Computed values

## Ti2GeWN6 (space group P21/c)
DFT-r2SCAN results
calculated least direct gap: 0.96 eV

## CaZnO2 (space group Pnma)
DFT-HSE06 results
calculated least direct gap: 3.80 eV
calculated band gap with spin-orbit coupling: 3.76 eV

## monoclinic Ca2N2S (space group C2/c, No. 15)
DFT-HSE06 results
calculated least direct gap: 1.82 eV

## tetragonal Rb2BaOsO4 (space group I-4, No. 82)
DFT-HSE06 results
calculated least direct gap: 1.62 eV